- Ga₃ZnCdAs₃S₂ (Pmn2₁, #31): Kwant, on bands from HSE06 with spin-orbit coupling peak tunnelling current density under forward bias 4 log₁₀ of A/cm², tunneling resistance-area product (RA) at zero bias -5.3 log₁₀ of Ω cm², tunnel current density J_tun at a reverse voltage of 0.3 V 5.3 log₁₀ of A/cm²